Calculated properties

According to r2SCAN, Y2ZrBe4S (R-3m) has a net magnetic moment μ of 0.00 Bohr magnetons per atom.
According to r2SCAN, CuF$_4$Na$_2$ (I4/mmm) has a net magnetic moment μ of 0.00 Bohr magnetons per atom.
At the r2SCAN level, CuFeRb$_2$S$_4$ (Fddd) shows a net magnetic moment μ of 0.38 Bohr magnetons per atom.
At the LDA level, AgBr$_2$ (C2/m) shows a net magnetic moment μ of 0.00 Bohr magnetons per atom.
At the PBE level, chalcopyrite InLiTe$_2$ shows a net magnetic moment μ of 0.00 Bohr magnetons per atom.
According to r2SCAN+U, FeMn$_2$O$_6$ (P$\bar{4}$2$_1$m) has a net magnetic moment μ of 0.44 Bohr magnetons per atom.
At the r2SCAN+rVV10 level, Li$_2$SiTe$_3$ (Cmc2$_1$) shows a net magnetic moment μ of 0.00 Bohr magnetons per atom.
At the r2SCAN+U level, F$_6$K$_2$MnNa (P4/mnc) (remark: the magnetic order is undecided) shows a net magnetic moment μ of 0.40 Bohr magnetons per atom.
According to r2SCAN+rVV10, Sr2BiTaO6 (P21/c) has a net magnetic moment μ of 0.00 Bohr magnetons per atom.
According to PBE, Co$_2$La (Cmcm) has a net magnetic moment μ of 0.00 Bohr magnetons per atom.
According to r2SCAN, TiReMn (P-3m1) has a net magnetic moment μ of 0.00 Bohr magnetons per atom.
At the r2SCAN level, BiF$_7$Hf (P2$_1$) shows a net magnetic moment μ of 0.00 Bohr magnetons per atom.
At the r2SCAN level, CrN$_3$Rb$_3$ (Cmcm) shows a net magnetic moment μ of 0.00 Bohr magnetons per atom.
At the PBEsol level, AuCu3-type PrSn$_3$ (remark: 4f moments left out) shows a net magnetic moment μ of 0.00 Bohr magnetons per atom.
According to PBE, sulvanite Cu$_3$S$_4$Ta has a net magnetic moment μ of 0.00 Bohr magnetons per atom.
At the PBE level, Cs$_3$Pb$_{10}$Rh$_6$ (R$\bar{3}$m) shows a net magnetic moment μ of 0.00 Bohr magnetons per atom.
According to r2SCAN+rVV10, AsMn$_4$RbSe$_3$ (Cm) has a net magnetic moment μ of 0.00 Bohr magnetons per atom.
According to r2SCAN+rVV10, HgLiTe$_2$Tl (I$\bar{4}$m2) has a net magnetic moment μ of 0.00 Bohr magnetons per atom.
At the r2SCAN level, Ho2Ag4InAl (P4/mmm) (remark: 4f moments left out) shows a net magnetic moment μ of 0.00 Bohr magnetons per atom.
According to HSE06, AgCuS$_3$Zr (Pmma) has a net magnetic moment μ of 0.00 Bohr magnetons per atom.
At the HSE06 level, In$_2$Na$_2$O$_5$Sr (Cm) shows a net magnetic moment μ of 0.00 Bohr magnetons per atom.
At the r2SCAN level, C15 Al$_2$Ca (Fd$\bar{3}$m) shows a net magnetic moment μ of 0.00 Bohr magnetons per atom.
According to r2SCAN+rVV10, F$_6$HgLaNa (P3) has a net magnetic moment μ of 0.00 Bohr magnetons per atom.
According to r2SCAN, BBeHf (P$\bar{6}$m2) has a net magnetic moment μ of 0.00 Bohr magnetons per atom.